r2SCAN with HSE06 band edges gives a Cl dopant on an O site (Cl_O) in O4 Y2 (space group C2/m, monoclinic) (atomic position 4i: 0.41, 0, 0.56) a zero phonon line (electron capture at charge 0) of 3.13 eV, a relaxation energy (electron capture at charge 0) of 1.50 eV, a mean phonon energy (electron capture at charge 0) of 49 meV, a lower bound on the Huang Rhys factor (electron capture at charge 0) of 30.6, a classical barrier to nonradiative capture (electron capture at charge 0) of 0.45 eV and an emission peak if radiative (electron capture at charge 0) of 1.63 eV. DFT-HSE06 gives Ge1 Te2 (space group P63mc, hexagonal) a density of states within about 0.2 eV of the Fermi level of 0.430 states/eV per atom. r2SCAN+rVV10 gives As1 Cu1 In2 Se2 (space group I-4m2, tetragonal) a mean Bader charge (Cu) of 0.41 e, a mean Bader charge (In) of 0.97 e, a mean Bader charge (As) of -0.83 e and a mean Bader charge (Se) of -0.76 e. r2SCAN+U predicts that Ba2Ni(OH)6 (space group P21/c) has a highest phonon frequency of 3749 cm-1, a highest longitudinal phonon frequency at gamma of 3749 cm-1, a mean phonon frequency of 816 cm-1, a Debye temperature of the mean phonon frequency of 1565 K, a widest phonon gap of 2763 cm-1 and a zero point energy of 151.7 meV/atom. DFT-r2SCAN gives Hf2Al3 (space group P4/m) a states at Fermi level with spin-orbit coupling of 0.48 per eV per atom and a cohesive energy with spin-orbit coupling of 5.01 eV/atom. PET-OMat-S (machine-learned potential) gives Al3 Cu3 Ru4 (space group Cm, monoclinic) a lowest optical phonon at the zone centre (negative if imaginary) of 63.22 cm⁻¹. DFT-r2SCAN gives O2 Si1 (space group Ama2, orthorhombic) a theoretical band gap of 6.38 eV. In the lab, O2 Si1 (amorphous, fused silica) shows a band gap of 9.0 eV (298 K). DFT-HSE06 predicts that TiNiPd2 (space group P4/mmm) has a formation energy of -0.61 eV per atom. r2SCAN+rVV10 predicts that Ti2GaN(0001) deposited on NdAlO3(10-11) has a shortest distance across of 2.03 Å and an interface dipole of 1.63 eV. HSE06 + spin-orbit coupling predicts that AlAs0.875Sb0.125/In0.25Al0.0625Ga0.6875As on GaAs(001) has an electron barrier from the first layer into the second of -0.230 eV, a hole barrier from the first layer into the second of -0.339 eV, a theoretical first layer's gap of 1.624 eV and a theoretical second layer's gap of 1.055 eV. r2SCAN shifted to the HSE06 gap + spin-orbit coupling gives Ba2 I1 In1 O3 (space group P4/nmm, tetragonal) a refractive index at 589 nm (across c) of 2.09 and a refractive index at 589 nm (along c) of 2.14. DFT-r2SCAN gives Fe2Co3Pt2Ni (space group Amm2) a magnetic moment of 1.62 μB per atom. DFT-HSE06 predicts that Rb2NaBaF6 (space group Fm-3m) has a volume of 20.7 Å³ per atom. DFT-r2SCAN predicts that Sc3IrZn3Ge2 (space group P-62m) has a superconducting gap of 0.10 meV, a London penetration depth of 76 nm, a coherence length of 510 nm, a Sommerfeld coefficient with phonon enhancement of 15 mJ/(K² mol of formula units), a states of both spins at Fermi level of 0.49 per eV per atom and a plasma energy of 3.2 eV. DFT-HSE06 predicts that In3Al2As4Sb (space group R3m) has a formation energy of -0.37 eV per atom. DFT-r2SCAN predicts that Pd3 Sc1 Y2 (space group P-3m1, trigonal) has a states at the Fermi level per eV per atom of its element (Y 4d) of 0.68, a states at the Fermi level per eV per atom of its element (Sc 3d) of 0.73 and a states at the Fermi level per eV per atom of its element (Pd 4d) of 0.18. r2SCAN shifted to the HSE06 gap gives F8 Hg3 K2 (space group C2/m, monoclinic) a refractive index at long wavelengths of 1.54, an electronic permittivity of 2.36, a refractive index at 589 nm of 1.56, a birefringence at long wavelengths of 0.040, a birefringence at 589 nm of 0.044 and a Abbe number of 39. r2SCAN+U gives Mg1 Ni1 O3(10-14) (space group R-3, rhombohedral) (O-terminated, with 2 O beneath) a surface energy of 1.62 J/m². DFT-PBEsol predicts that Ni1 Zn8 (space group I4/mmm, tetragonal) has a lowest optical phonon at the zone centre (negative if imaginary) of 102.5 cm⁻¹. r2SCAN+rVV10 predicts that Pd4Se(100) deposited on AlGaAs2(100) [zincblende (110)] has a shortest distance across of 2.37 Å. r2SCAN with HSE06 band edges gives a vacant Ge site (Va_Ge) in Ge1 O6 Se2 (space group P21/c, monoclinic) a transition level above valence band (+4/+3) of 0.04 eV, a transition level below conduction band (+4/+3) of 5.79 eV, a transition level above valence band (+3/+2) of 0.17 eV, a transition level below conduction band (+3/+2) of 5.66 eV, a transition level above valence band (+2/+1) of 0.82 eV and a transition level below conduction band (+2/+1) of 5.01 eV. r2SCAN+rVV10 with HSE06 band edges gives Fm-3m ZrO2(110) on Pnma GdAlO3(100) (remark: 4f levels left out) a valence offset (film less substrate) of 1.16 eV and a conduction offset (film less substrate) of -0.682 eV. DFT-r2SCAN gives Li3Sm2DyS6 (space group C2/m) a distance to the next valence band of 0.11 eV. DFT-r2SCAN gives VFe3 (space group Pm-3m) (remark: doubtful) a lowest optical phonon at the zone centre (negative if imaginary) of 185.8 cm⁻¹.